First-principles data

Al8W3 (C2/m) by PBEsol -> volume of the unit cell (Z = 2) 328.0 Å³
BiSb3Te6 (R3m) by PBE+D3(BJ) -> unit cell volume (hexagonal axes, Z = 3) 960.4 Å³
Ni3CuO4 (C2/m) by r2SCAN -> cell volume 147.4 Å³, number of atoms in the cell 16
Na2Cs3Cl3IBr (I-4m2) by PET-MAD-S 1.6 (machine-learned potential) -> unit cell volume 820.6 Å³, number of formula units Z 2
RhMg5 (C2/m) by r2SCAN -> volume of the unit cell 233.2 Å³, number of formula units Z 2
Na4OBr2 (I4/mmm) by r²SCAN+rVV10 -> volume of the unit cell 292.9 Å³, number of formula units Z 2
NiAs-type MgSe (P63/mmc) by r2SCAN -> unit cell volume 82.20 Å³, number of atoms in the cell 4
C10H10BiN11 (Cmc21) by r²SCAN+rVV10 -> volume of the unit cell (Z = 4) 1425 Å³
Y2Pd2O5 (P42/m) by PET-OMat-S (machine-learned potential) -> cell volume V 229.3 Å³, number of formula units Z 2, volume per atom 12.74 Å³
AlSc2N3 (P-3m1) by PBE -> unit cell volume (6 atoms) 62.89 Å³
TiLaCsS4 (P21/m) by r²SCAN+rVV10 -> unit cell volume 412.2 Å³, number of atoms in the cell 14
ZnAlSbTe (R3m) by HSE06 -> conventional cell volume (hexagonal axes) 350.1 Å³, number of atoms in the cell 12
Sn2Cd2AsP3 (P1) by PET-OMAD-S (machine-learned potential) -> unit-cell volume 205.9 Å³, number of formula units Z 1, volume per atom 25.74 Å³
TaNb2W5 (Cmcm) by r2SCAN -> conventional cell volume 530.5 Å³, number of formula units Z 4, volume per atom 16.58 Å³
SnZnKCs (P21/m) by r2SCAN -> volume of the conventional unit cell 313.4 Å³, number of atoms in the cell 8
K4OI2 (I4/mmm) by r²SCAN+rVV10 -> unit cell volume 471.0 Å³, number of atoms in the cell 14